Computed values

Task: estimate the r²SCAN+rVV10 result for Al1 Ba2 La1 S5 in Cmc2_1, orthorhombic (absolute temperature 300 K).
Answer: lattice thermal conductivity along the a axis within a single 100 nm grain 2.9 W/(m·K), κ_L along b in a single 100 nm grain 0.78 W/(m·K) and lattice thermal conductivity along the c axis within a single 100 nm grain 1.2 W/(m·K)

Q: What does r²SCAN+rVV10 give for Cs2 Li1 P1 S4 in P-1, triclinic?
A: The hull distance is 14 meV atom⁻¹, the cohesive energy of the solid is 3.58 eV/atom and the mass density is 3.23 g/cm³.

Task: estimate the DFT-r2SCAN result for HgZn3Se4 in I-42m.
Answer: wavenumber of the lowest-lying optical phonon at the Brillouin zone centre (negative if imaginary) 44.84 cm-1

Q: What does r²SCAN+U give for nickel selenite(110) in Pnma, orthorhombic (terminated by a half-occupied layer of Se2O2, with O beneath)?
A: The outward relaxation of surface Se atoms relative to the slab center is -0.01 Å and the outward relaxation of surface O atoms relative to the slab center is -0.12 Å.

Q: What does Stillinger-Weber (force field) give for Hg1 Se7 Te1 Zn7 in P3m1, trigonal?
A: The wavenumber of the lowest-lying optical phonon at the Brillouin zone centre (negative if imaginary) is 22.76 cm-1.

Q: What does DFT-r2SCAN give for ZrCuZnSn in Pmmm?
A: The Zr-4d N(E_F) per eV per Zr atom is 0.87, the Cu-3d N(E_F) per eV per Cu atom is 0.096, the Zn-3d N(E_F) per eV per Zn atom is 0.009, the Sn-5s N(E_F) per eV per Sn atom is 0.003 and the Sn-5p N(E_F) per eV per Sn atom is 0.12.

Q: What does r²SCAN+rVV10 give for Au1 La1 Se3 Sr1 in Pnma, orthorhombic?
A: The electric field gradient V_zz at Sr is -2.21 ×10²¹ V/m², the η_Q(Sr) is 0.14, the magnitude of C_Q(Sr) is 16.3 MHz, the frequency of the uppermost Sr NQR line is 2.71 MHz and the electric field gradient V_zz at La is 2.28 ×10²¹ V/m².

Q: What does r²SCAN+SOC give for YCoZn in C2/m?
A: The orbital moment μ_L of Co for b-axis magnetisation is 0.068 μB.

Task: estimate the DFT-HSE06 result for copper(I) tetracyanoborate in P-43m, cubic.
Answer: calculated bandgap energy 4.8 eV

Task: estimate the DFT-HSE06 result for Cu1 Gd2 O14 S2 Te2(011) in P-1, triclinic (terminated by a half-occupied layer of O, with O, a half-occupied layer of S, O, a half-occupied layer of O and Gd beneath, from the bulk band edges).
Answer: VBM depth below vacuum 10.2 eV

Q: What does r²SCAN+U give for Ni3SiO5 in P21/m?
A: The magnetization M is 0.0 μB per atom.

Q: What does DFT-r2SCAN give for Lu1 Ni4 Sn1 in F-43m, cubic?
A: The ε_2^inter(0.5 eV) is 77, the ε_2^inter(0.75 eV) is 52, the ε_2^inter(1 eV) is 35, the ε_2^inter(1.25 eV) is 35, the ε_2^inter(1.5 eV) is 15 and the ε_2^inter(2 eV) is 19.

Q: What does DFT-r2SCAN give for C-doped type-A NiSi2/Si(111) interface (C on Si site) (areal density 1.95 × 10¹⁴ cm⁻²) (remark: another sort of site lies lower; a lone dopant may differ; an idealized interface; this method failed its lab check)?
A: The electron SBH is 0.61 eV and the p-type Schottky barrier height is 0.17 eV.

Q: What does r²SCAN+rVV10 with HSE06 band edges give for O vacancy in C9H7NO4Zn in C2/c (site 8f at 0.06 0.1 0.57)?
A: The (2+/+) CTL above the VBM is 0.58 eV, the (2+/+) CTL below the CBM is 4.11 eV, the (+/0) CTL above the VBM is 2.01 eV, the (+/0) CTL below the CBM is 2.68 eV, the (0/−) CTL above the VBM is 4.17 eV and the (0/−) CTL below the CBM is 0.52 eV.

Q: What does r²SCAN+rVV10 give for Y3BiSb2 in Immm?
A: The d_NN(Y–Sb) is 3.09 Å and the d_NN(Y–Bi) is 3.11 Å.

Q: What does HSE06+D3 give for F5 N2 P1 in P1, triclinic?
A: The volume per atom is 16 Å^3/atom.

Q: What does DFT-r2SCAN give for O6 P2 Rb2 Sr1 in C2/m, monoclinic?
A: The highest lattice vibrational frequency is 1150 cm-1, the maximum longitudinal phonon frequency at the Gamma point is 1149 cm-1, the ⟨ω_ph⟩ is 381 cm-1, the Debye temperature from the mean phonon frequency is 731 K, the largest gap in the phonon spectrum is 250 cm-1 and the ZPVE is 70.9 meV atom⁻¹.

Task: estimate the r²SCAN+SOC result for electrons in MgBeTe2 in I-42d.
Answer: peak relaxation-time-normalized power factor at 300 K 7.0 ×10¹⁰ W/(m K² s), peak relaxation-time-normalized power factor at 600 K 22 ×10¹⁰ W/(m K² s) and peak relaxation-time-normalized power factor at 900 K 40 ×10¹⁰ W/(m K² s)

Q: What does r²SCAN+rVV10 give for tantalum pentoxide in C2/m, monoclinic?
A: The hull distance is 34 meV atom⁻¹, the cohesive energy of the solid is 7.52 eV/atom, the mass density is 7.63 g/cm³ and the formation energy with SOC is -3.093 eV/atom.
Experimentally, Ta2O5 (phase not stated) has a cohesive energy of 7.16 eV per atom (atomization enthalpy at 298 K, from measured heats, thermochemical cycle) and a formation enthalpy of -2089.2 kJ/mol. Experimentally, Ta2O5 (rhombic) has a density of 8.2 g/cm³.

Task: estimate the DFT-HSE06 result for a random alloy of AgIn0.5Al0.5O2 in R-3m, rhombohedral.
Answer: calculated bandgap energy 2.2 eV

Q: What does DFT-r2SCAN give for As1 S5 Sc6 in C2/m, monoclinic?
A: The magnetization M is 0.0 μB per atom.

Q: What does DFT-r2SCAN give for Al2 Be1 N4 Sn1(102) in I-42m, tetragonal?
A: The surface energy is 2.2 J m-2.

Q: What does DFT-r2SCAN give for Co1 H6 Rh1 in R-3, rhombohedral?
A: The mass density is 5.590 g/cm³, the average distance from each atom to its closest neighbor is 1.587 Å, the a is 4.061 Å, the unit cell dimension c is 10.48 Å and the mean distance between the hydrogen site and the 2 closest atoms is 1.625 Å.

Task: estimate the r²SCAN+U result for CaV2O5 in Cmcm.
Answer: mean atoms-in-molecules (AIM) basin volume for Ca 12.7 Å³, mean atoms-in-molecules (AIM) basin volume for V 8.2 Å³ and mean atoms-in-molecules (AIM) basin volume for O 16.8 Å³